First-principles data

Q: What does r²SCAN give for Mo2RuV3 in Cmmm, orthorhombic?
A: The energy above hull (E_hull) is 3 meV/atom, the cohesive energy (E_coh) is 5.52 eV per atom, the D(EF) is 0.55 per eV per atom, the Sommerfeld constant without mass enhancement is 7.74 mJ/(mol K²) and the crystal density is 8.84 g cm⁻³.

Q: What does r²SCAN+rVV10 give for Cu2GeTe4 in I-42m, tetragonal?
A: The energy above hull (E_hull) is 51 meV/atom, the cohesive energy (E_coh) is 3.24 eV per atom, the D(EF) is 0.56 per eV per atom, the Sommerfeld constant without mass enhancement is 9.31 mJ/(mol K²), the crystal density is 6.17 g cm⁻³ and the heat of formation with spin-orbit effects included is -0.047 eV per atom.

Task: estimate the r²SCAN result for LaPdPtGe2 in P4/nmm.
Answer: energy above hull (E_hull) 0.0 meV/atom, cohesive energy (E_coh) 5.29 eV per atom, D(EF) 0.50 per eV per atom, Sommerfeld constant without mass enhancement 5.85 mJ/(mol K²), crystal density 9.99 g cm⁻³ and heat of formation with spin-orbit effects included -0.986 eV per atom

Q: What does r²SCAN give for Ga2Mg2Ni3 in R-3m, rhombohedral?
A: The energy above hull (E_hull) is 109 meV/atom, the cohesive energy (E_coh) is 3.55 eV per atom, the D(EF) is 0.36 per eV per atom, the Sommerfeld constant without mass enhancement is 6.02 mJ/(mol K²) and the crystal density is 6.14 g cm⁻³.

Task: estimate the r²SCAN result for Zr2WCo3 in R-3m.
Answer: energy above hull (E_hull) 101 meV/atom, cohesive energy (E_coh) 5.72 eV per atom, D(EF) 0.72 per eV per atom, Sommerfeld constant without mass enhancement 10.14 mJ/(mol K²), crystal density 9.97 g cm⁻³ and heat of formation with spin-orbit effects included -0.128 eV per atom

Q: What does r²SCAN give for Al5NiTi in P4/mmm, tetragonal?
A: The energy above hull (E_hull) is 34 meV/atom, the cohesive energy (E_coh) is 4.35 eV per atom, the D(EF) is 0.42 per eV per atom, the Sommerfeld constant without mass enhancement is 6.93 mJ/(mol K²) and the crystal density is 3.77 g cm⁻³.

Q: What does r²SCAN give for Pt6RuZn in P4/mmm, tetragonal?
A: The energy above hull (E_hull) is 29 meV/atom, the cohesive energy (E_coh) is 5.41 eV per atom, the D(EF) is 0.79 per eV per atom, the Sommerfeld constant without mass enhancement is 14.88 mJ/(mol K²), the crystal density is 18.54 g cm⁻³ and the heat of formation with spin-orbit effects included is -0.164 eV per atom.

Q: What does r²SCAN give for Fe2Ni in Cmcm, orthorhombic?
A: The energy above hull (E_hull) is 37 meV/atom, the cohesive energy (E_coh) is 4.70 eV per atom, the D(EF) is 0.41 per eV per atom, the Sommerfeld constant without mass enhancement is 2.88 mJ/(mol K²) and the crystal density is 8.15 g cm⁻³.

Q: What does r²SCAN give for Hf2TaAl in P4/mmm?
A: The energy above hull (E_hull) is 85 meV/atom, the cohesive energy (E_coh) is 6.25 eV per atom, the D(EF) is 0.90 per eV per atom, the Sommerfeld constant without mass enhancement is 8.48 mJ/(mol K²), the crystal density is 12.05 g cm⁻³ and the heat of formation with spin-orbit effects included is -0.179 eV per atom.

Task: estimate the r²SCAN result for Ir3Ti4W in P4/mmm, tetragonal.
Answer: energy above hull (E_hull) 74 meV/atom, cohesive energy (E_coh) 6.73 eV per atom, D(EF) 0.79 per eV per atom, Sommerfeld constant without mass enhancement 14.96 mJ/(mol K²), crystal density 13.08 g cm⁻³ and heat of formation with spin-orbit effects included -0.716 eV per atom

Task: estimate the r²SCAN result for YPd8Ag2 in C2/m.
Answer: energy above hull (E_hull) 11 meV/atom, cohesive energy (E_coh) 4.22 eV per atom, D(EF) 0.61 per eV per atom, Sommerfeld constant without mass enhancement 15.7 mJ/(mol K²) and crystal density 10.8 g cm⁻³

Q: What does r²SCAN give for AuPtRh2Sc4 in R-3m, rhombohedral?
A: The energy above hull (E_hull) is 44 meV/atom, the cohesive energy (E_coh) is 5.55 eV per atom, the D(EF) is 0.53 per eV per atom, the Sommerfeld constant without mass enhancement is 9.92 mJ/(mol K²), the crystal density is 9.18 g cm⁻³ and the heat of formation with spin-orbit effects included is -1.040 eV per atom.

Q: What does r²SCAN give for CoGa4Ru3 in P4/mmm, tetragonal?
A: The energy above hull (E_hull) is 43 meV/atom, the cohesive energy (E_coh) is 4.66 eV per atom, the D(EF) is 0.75 per eV per atom, the Sommerfeld constant without mass enhancement is 14.08 mJ/(mol K²) and the crystal density is 10.17 g cm⁻³.

Task: estimate the r²SCAN result for As2CuLaNi in I-4m2, tetragonal.
Answer: energy above hull (E_hull) 56 meV/atom, cohesive energy (E_coh) 4.45 eV per atom, D(EF) 0.50 per eV per atom, Sommerfeld constant without mass enhancement 5.90 mJ/(mol K²) and crystal density 7.55 g cm⁻³

Task: estimate the r²SCAN result for LaRuY in P-62m, hexagonal.
Answer: energy above hull (E_hull) 109 meV/atom, cohesive energy (E_coh) 5.00 eV per atom, D(EF) 0.71 per eV per atom, Sommerfeld constant without mass enhancement 5.01 mJ/(mol K²) and crystal density 7.13 g cm⁻³

Task: estimate the r²SCAN result for SiSr4Zn3 in Pmm2, orthorhombic.
Answer: energy above hull (E_hull) 35 meV/atom, cohesive energy (E_coh) 2.31 eV per atom, D(EF) 0.64 per eV per atom, Sommerfeld constant without mass enhancement 12.08 mJ/(mol K²) and crystal density 3.89 g cm⁻³